Simulation summary

Eu3Fe5O12 in Ia-3d
functional: RPBE
volume of the unit cell (160 atoms): 2054 Å³
volume per atom: 12.84 Å³

Ga2Mn2O7 in Fd-3m, cubic
functional: r2SCAN
unit cell volume: 829.0 Å³
number of formula units Z: 8

Li3PTe4 in I-42m
functional: MACE-MPA-0 (machine-learned potential)
cell volume V: 481.1 Å³
number of atoms in the cell: 16

AuHgSCl in P21/m, monoclinic
functional: r2SCAN
volume of the conventional unit cell: 214.2 Å³
number of formula units Z: 2
volume per atom: 26.78 Å³

α-V2O5 in Pmmn
functional: BLYP
remark: doubtful: it relaxed to a cell whose proportions differ from the given one's by over 8%
volume of the conventional unit cell (14 atoms): 204.7 Å³

Ag3Cu3O2 in P1, triclinic
functional: MACE-MPA-0 (machine-learned potential)
unit cell volume: 107.3 Å³
number of formula units Z: 1
volume per atom: 13.42 Å³

Al3B3N4Sb2 in Amm2, orthorhombic
functional: PBE+D3(BJ)
unit cell volume (Z = 2): 324.4 Å³

YHfZr7Al3 in Amm2
functional: r2SCAN
conventional cell volume: 513.6 Å³
number of formula units Z: 2

Ru2Si in Fm-3m, cubic
functional: HSE06
cell volume: 171.4 Å³
number of atoms in the cell: 12

SeO2 in Pmc21
functional: HSE06+D3
unit-cell volume: 178.3 Å³
number of formula units Z: 4

orthorhombic chromium monoarsenide
functional: SevenNet-0 (machine-learned potential)
unit-cell volume: 128.2 Å³
number of formula units Z: 4

TiPdSi2 in Pmn21
functional: PW91
volume of the unit cell: 118.3 Å³
number of atoms in the cell: 8

W2Ni in Fm-3m, cubic
functional: PBE
cell volume V (12 atoms): 192.4 Å³

Hf3Si2 in P4/mbm
functional: r2SCAN
volume of the conventional unit cell (Z = 2): 179.3 Å³
volume per atom: 17.93 Å³

Cu2BaKAs2 in P-3m1, trigonal
functional: r2SCAN
volume of the conventional unit cell (Z = 1): 149.6 Å³
volume per atom: 24.94 Å³

Al3Ni2Tb in P6/mmm, hexagonal
functional: r2SCAN
unit cell volume (Z = 1): 94.14 Å³
volume per atom: 15.69 Å³

HfLa2CaO6 in P21/c, monoclinic
functional: MACE-MPA-0 (machine-learned potential)
volume of the unit cell: 293.6 Å³
number of atoms in the cell: 20
volume per atom: 14.68 Å³

CuTiHf4 in P4/mmm, tetragonal
functional: r2SCAN
unit-cell volume: 118.8 Å³
number of formula units Z: 1

ordered Ba0.5Ca0.5P in R-3m, rhombohedral
functional: r2SCAN
unit cell volume (hexagonal axes, 12 atoms): 351.6 Å³
volume per atom: 29.30 Å³

aluminium nitride (AlN) in Fm-3m, cubic
functional: PW91
volume of the unit cell: 67.68 Å³
number of formula units Z: 4
volume per atom: 8.460 Å³

PbSn5S6 in C2/m
functional: PET-OMAD-S (machine-learned potential)
cell volume V: 575.0 Å³
number of formula units Z: 2
volume per atom: 23.96 Å³

AuTe2I in Pmma, orthorhombic
functional: WC
conventional cell volume (Z = 2): 241.3 Å³
volume per atom: 30.16 Å³

AuCdPb8 in C222
functional: r2SCAN+rVV10
volume of the conventional unit cell: 582.9 Å³
number of formula units Z: 2

TlPt3B2 in P6/mmm, hexagonal
functional: PBEsol
cell volume V: 87.06 Å³
number of formula units Z: 1

molybdenum(III) sulfide (Mo2S3) in P21/m, monoclinic
functional: BLYP
unit cell volume (Z = 2): 180.6 Å³
volume per atom: 18.06 Å³

PbHfSr4O8 in P2/m, monoclinic
functional: PBEsol
conventional cell volume (14 atoms): 210.0 Å³

FeKRb2F6 in P21/c, monoclinic
functional: r2SCAN+U
conventional cell volume: 348.2 Å³
number of atoms in the cell: 20

CuAcF6 in C2/m, monoclinic
functional: r2SCAN
cell volume V (16 atoms): 202.7 Å³
volume per atom: 12.67 Å³

CuRh4Sr2Sb3 in P-4m2, tetragonal
functional: SG4
unit cell volume: 203.7 Å³
number of atoms in the cell: 10

Ag3PdSr2 in Pmm2, orthorhombic
functional: r2SCAN
volume of the conventional unit cell (Z = 1): 154.8 Å³
volume per atom: 25.80 Å³

InSn2Ni3 in Cmcm, orthorhombic
functional: r2SCAN
conventional cell volume: 410.8 Å³
number of atoms in the cell: 24

Sr3LaScN4 in P-1
functional: r2SCAN
volume of the conventional unit cell: 347.6 Å³
number of formula units Z: 2